Calculated properties

Within HSE06, In at the Zn position (In_{Zn}) (site 3 of 4) in Zn₈S₇Se (P4̄m2, #115) (doped with 6.25% indium) is found to have a theoretical energy gap between occupied and unoccupied states of 0.000 eV.
LuCo₂BGe (I4mm, #107) was studied in HSE06 (remark: doubtful: it includes the strain energy of another functional's geometry), where its ΔH_f equals -0.34 eV atom⁻¹.
Within SevenNet-l3i5 (machine-learned potential), CeLi2Au3 (P4/mmm) (remark: without LO-TO splitting) is found to have a highest Γ-point phonon frequency of 346 1/cm.
Within r2SCAN+rVV10, K₆SbO₅Br (F4̄3m, #216) is found to have an E above hull of 79 meV atom⁻¹, a crystal binding energy relative to isolated atoms of 3.50 eV atom⁻¹, a ρ of 2.67 g/cm3 and an E_form (SOC) of -1.643 eV atom⁻¹.
K2InVF6 (P-1) was studied in HSE06, where its theoretical VBM–CBM gap equals 3.47 eV.
Within r2SCAN+rVV10, the strontium bismuth antimonide SrBiSb (P2₁/m, #11) is found to have a volume per atom of 32.6 Å3/atom.
the rhodium palladium germanide RhPd₃Ge₂ (Pmc2₁, #26) was studied in r²SCAN, where its bulk resistivity times mean free path along the axis where the product is largest equals 50.4 ×10⁻¹⁶ Ω m².
RbPuSiS₄ (P1̄, #2) was studied in HSE06, where its theoretical direct band gap equals 2.89 eV.
MnIr3 (C2/m) was studied in r2SCAN + spin-orbit coupling, where its magnetic anisotropy constant K equals 3.20 MJ/m³ and its magnetic anisotropy energy (MAE) equals 1.1 meV per magnetic atom.
Within r²SCAN, TiNb7 (I4/mmm) is found to have a shortest Nb–Nb bond length of 2.83 Å and a nearest-neighbour bond length d(Ti–Nb) of 2.86 Å.
the gallium rhodium oxide GaRh₃O₆ (P2/m, #10) was studied in r²SCAN, where its magnetic moment per atom equals 0.00 μB per atom.
Within r²SCAN, V₁₂Ge₃Sb (Pmmm, #47) is found to have a density of electronic states at ε_F of 1.20 per eV per atom.
the strontium palladium phosphide SrPd₃P₂ (C2/m, #12) was studied in r²SCAN, where its bulk modulus equals 116 GPa.
BaSn2S3 (P21/m) was studied in r2SCAN+rVV10 (remark: without LO-TO splitting), where its highest Γ-point phonon frequency equals 319 1/cm.
LaRhAsN (P4/nmm, #129) was studied in r²SCAN, where its bare Drude plasma energy equals 2.23 eV, its lowest bare plasma energy over all polarisations equals 1.92 eV, its lowest volume plasmon energy E_p equals 15.23 eV, its solar absorptance α_s (opaque) equals 63 %, its luminous transmittance of a 10 nm thick film equals 46 % and its width of the hyperbolic region equals 0.00 eV.
Within r²SCAN, the lanthanum manganese copper silicide LaMnCuSi₂ (I4̄m2, #119) is found to have a mean atoms-in-molecules (AIM) charge on La of 1.48 e, a mean atoms-in-molecules (AIM) charge on Mn of 0.43 e, a mean atoms-in-molecules (AIM) charge on Cu of -0.29 e and a mean atoms-in-molecules (AIM) charge on Si of -0.81 e.
AgCd₂GaSe₂S₂ (Fmm2, #42) was studied in HISS (remark: doubtful: it includes the strain energy of another functional's geometry), where its AgCd₂GaS₄–AgCd₂GaSe₄ mixing energy (I4̄2m endmembers as reference) equals 6.499 meV atom⁻¹.
Within r²SCAN, a (1 1 1) slab of manganese telluride MnTe (F4̄3m, #216) (remark: may be polar) is found to have a specific surface energy of 0.50 J m-2.
Within PBEsol+DMFT, CrV2MoN4 (P-3m1) (P-3m1 order with 9% unlike pairs) is found to have a maximum long-time d-shell magnetic moment in the paramagnetic phase of 0.342 Bohr magnetons, a largest instantaneous d-electron local moment of 1.923 Bohr magnetons and a quasiparticle mass renormalization of 1.329.
Within r²SCAN, CaPdO3 (R-3) is found to have a wavenumber of the lowest-lying optical phonon at the Brillouin zone centre (negative if imaginary) of 202.8 1/cm, a Tr(κ_L)/3 at 300 K of 10.14 W/mK, a basal-plane (⊥ c) lattice thermal conductivity at T = 300 K of 11.21 W/mK, a c-axis component of the lattice thermal conductivity tensor at 300 K of 7.983 W/mK and an average lattice thermal conductivity of the isotopically pure crystal at 300 K of 10.23 W/mK.
P-type carriers in iridium zinc boride Ir₂ZnB₂ (I4/mmm, #139) was studied in r2SCAN + spin-orbit coupling (remark: The undoped crystal's own electrons and holes change the coefficient by 10 μV/K or more up to 10²¹ per cm³ at 300 K, up to 10²¹ at 600 K and up to 10²¹ at 900 K, and the second set's often at heavier doping and lower temperature too. Those values hang on the overlap, and on giving electrons and holes the same relaxation time. r2SCAN can close a real gap. HSE06 gives these bands no gap), where its Seebeck coefficient S at T = 600 K and doping concentration 1e+18 cm⁻³ equals 8 uV/K, its Seebeck coefficient S at T = 600 K and doping concentration 1e+19 cm⁻³ equals 9 uV/K, its Seebeck coefficient S at T = 600 K and doping concentration 1e+20 cm⁻³ equals 11 uV/K and its Seebeck coefficient S at T = 600 K and doping concentration 1e+21 cm⁻³ equals 22 uV/K.
N2Te3O2 (C2/c) was studied in rev-vdW-DF2, where its average Te-site bond length (2 nearest neighbors) equals 2.007 Å.
the barium zinc iron oxide Ba₃ZnFe₂O₉ (P3̄m1, #164) was studied in r2SCAN+U, where its ω_p equals 2.17 eV, its v_F,rms equals 2.54 ×10⁵ m/s, its ρλ equals 32.1 ×10⁻¹⁶ Ω m², its minimum plasma energy ħω_p equals 2.02 eV, its highest plasma frequency ω_p in any direction equals 2.25 eV and its electrical resistivity times electron mean free path (ρ·λ) for transport along the best axis equals 30.5 ×10⁻¹⁶ Ω m².
N vacancy in PtN2S2 (C2/m) (in equilibrium with the phases into which the crystal would decompose) was studied in r2SCAN+rVV10 with HSE06 band edges, where its charge-state +1 formation energy (E_F at the VB maximum) equals 2.60 eV, its charge-state 0 formation energy (E_F at the VB maximum) equals 2.75 eV, its charge-state -1 formation energy (E_F at the VB maximum) equals 5.58 eV and its charge-state -2 formation energy (E_F at the VB maximum) equals 7.80 eV.